First-principles data

According to r²SCAN+rVV10, monoclinic SrTcBr₆ (C2/m, monoclinic) has an average electron effective mass of 6.10 mₑ.